{"compound": "Cu₂HgS₄Sn", "space_group": "#82", "method": "DFT (r2SCAN)", "optical reflectance for 589 nm light [%]": 27.09, "refractive index at a wavelength of 589 nm": 2.852, "k (589 nm)": 0.899, "refractive index at a wavelength of 193 nm": 2.178, "k (193 nm)": 1.527}
{"compound": "zinc-blende magnesium selenide", "system": "(001)-plane biaxial strain: -3%", "method": "HSE06+BSE", "optical reflectance for 589 nm light [%]": 17.57, "refractive index at a wavelength of 589 nm": 2.443, "experimental value": "unstrained MgSe (phase not stated): refractive index = 2.44 (at 589 nm)"}